First-principles data

formula	space group	theory	formation energy [eV per atom]
HoTiSi	#129	r2SCAN meta-GGA	-0.74